triclinic Bi$_3$NbO$_7$ (#2), electron carriers by HSE06 with spin–orbit coupling => Seebeck coefficient S at T = 600 K and doping concentration 1e+18 cm⁻³ -726 uV/K, Seebeck coefficient S at T = 600 K and doping concentration 1e+19 cm⁻³ -527 uV/K, Seebeck coefficient S at T = 600 K and doping concentration 1e+20 cm⁻³ -329 uV/K, Seebeck coefficient S at T = 600 K and doping concentration 1e+21 cm⁻³ -130 uV/K